First-principles data

PET-OMAD-S (machine-learned potential) gives Hf₂Zr₄Ga₃N₃ (P1) a unit cell volume of 187.0 Å³, a number of formula units Z of 1 and a volume per atom of 15.59 Å³.

PBE+U gives Ni₂AsP₂O₁₀ (P2₁/m) a unit cell volume (30 atoms) of 364.8 Å³.

MACE-MPA-0 (machine-learned potential) predicts that HfMoV₂S₈ (P2/m) has a unit cell volume of 215.0 Å³, a number of formula units Z of 1 and a volume per atom of 17.92 Å³.

r2SCAN+rVV10 gives C₆H₈N₁₀S₂Zn (P1̄) a unit cell volume (54 atoms) of 617.2 Å³.

r2SCAN+rVV10 gives In₃NbS₆ (P1) a unit cell volume (80 atoms) of 1784 Å³.

r2SCANh gives Ti₂VO₆ (P4₂/m) a unit cell volume (Z = 4) of 368.6 Å³.

HSE gives MgY₃Si₂ (P4/mmm) a unit cell volume (6 atoms) of 141.0 Å³ and a volume per atom of 23.50 Å³.

r²SCAN predicts that Cs₂SbCl₆ (P4/mmm) has a unit cell volume of 583.2 Å³ and a number of formula units Z of 2.

GGA-PBE gives B20 RuGe (P2₁3) a unit cell volume (Z = 4) of 117.1 Å³.

GGA-PBEsol predicts that MgAl4 (C2/m) has a unit cell volume (Z = 2) of 172.6 Å³ and a volume per atom of 17.26 Å³.

BEEF-vdW gives PtSbSe (Pmn2₁) a unit cell volume (6 atoms) of 141.6 Å³.

r²SCAN gives HfPd₅Si (P4/mmm) a unit cell volume of 108.8 Å³ and a number of formula units Z of 1.

r2SCAN+U predicts that Cr₂O(SO₄)₂ (C2/c) has a unit cell volume (Z = 4) of 602.2 Å³ and a volume per atom of 11.58 Å³.

mBEEF gives CaLi (Pm3̄m) a unit cell volume of 63.22 Å³, a number of atoms in the cell of 2 and a volume per atom of 31.61 Å³.

r²SCAN gives La2YGaC (P4/mmm) a unit cell volume (Z = 1) of 131.9 Å³ and a volume per atom of 26.38 Å³.

DFT-LDA gives body-centered cubic rubidium a unit cell volume (2 atoms) of 154.4 Å³ and a volume per atom of 77.21 Å³.

GGA-PBEsol gives Heusler MnPd₂Ge a unit cell volume (Z = 4) of 229.3 Å³.

GGA-PBE predicts that KTlAg6Se4 (Cm) has a unit cell volume of 594.6 Å³ and a number of atoms in the cell of 24.

HSE gives Rb2NaBeF6 (Fm-3m) a unit cell volume (40 atoms) of 558.8 Å³.

GGA-PBEsol gives CaHfZrIr₂ (I4̄m2) a unit cell volume (10 atoms) of 217.2 Å³.

r2SCAN+rVV10 gives NiCo₅Se₁₂ (C2/m) a unit cell volume (36 atoms) of 656.3 Å³ and a volume per atom of 18.23 Å³.

GGA-PBEsol predicts that Rb₂PbSe₂O₈ (R3̄m) has a unit cell volume (hexagonal axes, Z = 3) of 633.0 Å³.

r2SCAN+rVV10 predicts that NaCl-type barium telluride has a unit cell volume of 345.4 Å³ and a number of atoms in the cell of 8.

HSE predicts that PdMgSn (F4̄3m) has a unit cell volume (Z = 4) of 250.4 Å³.